{"compound": "V2CO", "space_group": "P4/mmm, #123", "method": "MACE-MPA-0 (machine-learned potential)", "remark": "not the ground state", "minimum optical phonon frequency ω_min at the Γ point (imaginary modes negative) [cm⁻¹]": -250.1}
{"compound": "Sc4Pd3PtBi4", "space_group": "P-43m", "method": "PET-OMat-S (machine-learned potential)", "minimum optical phonon frequency ω_min at the Γ point (imaginary modes negative) [cm⁻¹]": 68.79}
{"compound": "Cs3RbS2", "space_group": "P-4m2, #115", "method": "r2SCAN", "minimum optical phonon frequency ω_min at the Γ point (imaginary modes negative) [cm⁻¹]": 37.90, "average κL at 300 K [W/m-K]": 1.116, "κL (⊥ c, 300 K) [W/m-K]": 1.135, "lattice contribution to the c-axis thermal conductivity at 300 K [W/m-K]": 1.079, "isotropic average of the lattice thermal conductivity tensor at 300 K in the absence of isotopic disorder [W/m-K]": 1.117}
{"compound": "WMoSe4", "space_group": "R3m, #160", "method": "GFN1-xTB (tight binding)", "remark": "doubtful: it relaxed to a cell whose proportions differ from the given one's by over 8%", "minimum optical phonon frequency ω_min at the Γ point (imaginary modes negative) [cm⁻¹]": 21.43}
{"compound": "MAX-phase Ti2AlN", "system": "+0.5% biaxial strain parallel to (0001)", "method": "CHGNet 0.3.0 (machine-learned potential)", "minimum optical phonon frequency ω_min at the Γ point (imaginary modes negative) [cm⁻¹]": 38.44}
{"compound": "MgIn2SnO6", "space_group": "R3, #146", "system": "uniaxial strain ∥ [1-100]: +1%, transverse dimensions constant", "method": "PBEsol", "minimum optical phonon frequency ω_min at the Γ point (imaginary modes negative) [cm⁻¹]": 132.0, "mean clamped-ion dielectric constant": 4.551, "static refractive index n(0) averaged over directions": 2.133}
{"compound": "VF5", "space_group": "Cc", "method": "r2SCAN+D3(BJ)", "minimum optical phonon frequency ω_min at the Γ point (imaginary modes negative) [cm⁻¹]": 21.47}
{"compound": "Se2Te", "space_group": "C2, #5", "method": "rVV10", "remark": "doubtful: it relaxed to a cell whose proportions differ from the given one's by over 8%", "minimum optical phonon frequency ω_min at the Γ point (imaginary modes negative) [cm⁻¹]": 98.92}
{"compound": "Sc3RuCu2", "space_group": "P4/mmm, #123", "method": "PET-OMat-S (machine-learned potential)", "minimum optical phonon frequency ω_min at the Γ point (imaginary modes negative) [cm⁻¹]": 94.62}
{"compound": "BeHg3S2Se2", "space_group": "Fmm2, #42", "system": "+2% equibiaxial strain in (001), other strain components zero", "method": "SevenNet-0+D3(BJ) (machine-learned potential)", "minimum optical phonon frequency ω_min at the Γ point (imaginary modes negative) [cm⁻¹]": 23.81}
{"compound": "La2PdZnAs2O2", "space_group": "P-4m2, #115", "system": "+2.4% biaxial strain parallel to (110)", "method": "PBEsol", "minimum optical phonon frequency ω_min at the Γ point (imaginary modes negative) [cm⁻¹]": 46.28}
{"compound": "Ba2Rh2Zn", "space_group": "R-3m", "method": "HSE06", "minimum optical phonon frequency ω_min at the Γ point (imaginary modes negative) [cm⁻¹]": 24.33}
{"compound": "MgNi", "space_group": "P4/mmm, #123", "method": "PBEsol", "minimum optical phonon frequency ω_min at the Γ point (imaginary modes negative) [cm⁻¹]": 274.0}
{"compound": "CsNaPH", "space_group": "P3m1, #156", "method": "MACE-MPA-0 (machine-learned potential)", "minimum optical phonon frequency ω_min at the Γ point (imaginary modes negative) [cm⁻¹]": 81.57}
{"compound": "Sn3Si7", "space_group": "I-4m2, #119", "system": "-1.5% biaxial strain parallel to (001)", "method": "SevenNet-0 (machine-learned potential)", "remark": "doubtful: it relaxed to a cell whose proportions differ from the given one's by over 8%", "minimum optical phonon frequency ω_min at the Γ point (imaginary modes negative) [cm⁻¹]": 37.79}
{"compound": "Hf2PdN", "space_group": "R-3m, #166", "method": "PBEsol", "minimum optical phonon frequency ω_min at the Γ point (imaginary modes negative) [cm⁻¹]": 86.15, "ρab (phonon-limited, 300 K) [uOhm cm]": 25.61, "c-axis electron-phonon resistivity at 300 K [uOhm cm]": 66.77, "EPC constant λ": 0.526, "mean free path of electrons at 300 K [nm]": 4.130}